First-principles data

YOs2Ge2 [I4/mmm]; r²SCAN; unit-cell volume (Z = 2): 177.4 Å³
H2Zn4AsPO10 [P1]; PBEsol; unit-cell volume: 200.9 Å³; number of formula units Z: 1
AlV [P-6m2]; rVV10; unit-cell volume: 29.08 Å³; number of atoms in the cell: 2
InSe (indium monoselenide) [C2/m]; rVV10 (remark: doubtful: it relaxed to a cell whose proportions differ from the given one's by over 8%); unit-cell volume (Z = 4): 223.6 Å³
C26H8Br2F14N2O4 [P-1]; HSE06+D3(BJ); unit-cell volume: 662.3 Å³; number of atoms in the cell: 56
Ti2W5 [Fmmm]; PET-OMAD-S (machine-learned potential); unit-cell volume (28 atoms): 439.2 Å³
Pb2IrBiO6 [R-3]; PBEsol; unit-cell volume (hexagonal axes, 30 atoms): 429.6 Å³
Ti2Ga3N5 [Imm2]; PBEsol; unit-cell volume: 232.6 Å³; number of formula units Z: 2; volume per atom: 11.63 Å³